According to r2SCAN+rVV10, YPt3(110) on SrIn2P2(10-10) (remark: this method failed a lab check: work of separation) has a W_sep of 2.62 J/m².